Simulation summary

* trigonal Ba₆Cl₂O₁₂PtRu₂ in P3̄m1: r²SCAN cell volume V (Z = 1) 445.1 Å³, volume per atom 19.35 Å³
* Ta5Mo2 in I4/mmm: r²SCAN cell volume V 241.3 Å³, number of atoms in the cell 14
* monoclinic BiGe₂SbTe₅ in Cm: PET-OMat-S (machine-learned potential) cell volume V (18 atoms) 598.8 Å³
* tetragonal InMn₂Ni₄Sn in P4/mmm: r²SCAN cell volume V 109.2 Å³, number of atoms in the cell 8
* CaLa2NiO6 in P21/c: r²SCAN+U cell volume V (Z = 2) 255.4 Å³, volume per atom 12.77 Å³
* rhombohedral Cl₆HgPt in R3̄: r²SCAN+rVV10 cell volume V (hexagonal axes, Z = 3) 549.4 Å³
* tetragonal PdPtSi₂ in P4mm: LDA cell volume V (Z = 1) 55.59 Å³
* tetragonal BiMn₂Ti in I4/mcm: PBE cell volume V (Z = 8) 586.6 Å³